Computed values

La4Al2O9 (space group P2_1/c), Al vacancy (VAl), 4e site at (0.15, 0.19, 0.62), most favorable growth conditions for the defect by r2SCAN with HSE06 band edges -> formation energy at the VBM for charge state +3 -0.04 eV, formation energy at the VBM for charge state +2 0.95 eV, formation energy at the VBM for charge state +1 2.34 eV, formation energy at the VBM for charge state 0 4.01 eV, formation energy at the VBM for charge state -1 6.01 eV, formation energy at the VBM for charge state -2 8.56 eV
BaZrO3(110) slab (space group I4/mcm), top layer BaO, then ZrO2, from the bulk band edges by HSE06 hybrid DFT -> VBM depth below vacuum 4.65 eV
Ga4GeSb2Te (space group I-42m), H interstitial (H_i) by r2SCAN+rVV10 with HSE06 band edges -> charge-state transition level (1-/1+) referenced to the VBM 0.40 eV, charge-state transition level (1-/1+) under the CBM 0.51 eV
TiGeO4, (100) thin film, slab thickness of about 9 Å, indexed in the ordered cell, Ti atoms nearest the surface replaced with Nb by GGA-PBEsol -> ⟨dNN⟩ 1.870 Å, thickness between the outermost atoms 8.949 Å, minimum distance d_min from a substitution site to any atom in the rest of the slab 1.848 Å